First-principles data

* ordered Mo0.5W0.5Ge2 [Cmme], 2/2 superlattice: DFT (LDA) N(E) within ~0.4 eV of EF 0.266 states/eV per atom
* K2PaF6 [P42/mnm]: DFT-r2SCAN nearest-neighbour Pa–F distance 2.20 Å, nearest-neighbour K–F distance 2.59 Å
* Cu2GaAlO4 [P-3m1]: DFT-r2SCAN unsigned quadrupole coupling constant (QCC) of Ga 8.49 MHz, highest nuclear quadrupole resonance frequency of gallium 4.24 MHz, EFG tensor eigenvalue Vzz for Al 1.24 ×10²¹ V/m², Al-site field-gradient asymmetry parameter 0.00, unsigned quadrupole coupling constant (QCC) of Al 4.38 MHz, highest nuclear quadrupole resonance frequency of aluminum 1.31 MHz
* Cs4EuBr6 [R-3c]: r²SCAN+rVV10 energy separation to the next valence band of the same spin 0.00 eV